r²SCAN+rVV10 run on Fr2KYBr6 (Fm-3m) finished: frequency of the uppermost Br NQR line = 22.9 MHz
DFT-r2SCAN run on Ba2AlNbO6 (Fm-3m) finished: average self-force constant of Ba = 154 N/m, average self-force constant of Al = 204 N/m, average self-force constant of Nb = 455 N/m, average self-force constant of O = 182 N/m
r²SCAN+rVV10 shifted to the HSE06 gap run on In4Se3S (P63mc) finished: long-wavelength index of refraction = 2.70, optical dielectric constant = 7.30, optical constant n at 589 nm = 2.93, static electronic birefringence = 0.169, Δn(589 nm) = 0.113, direct absorption onset at α = 1 μm⁻¹ = 1.36 eV
DFT-HSE06 run on RbS2AtO8 (C2/m) finished: computed energy gap = 3.99 eV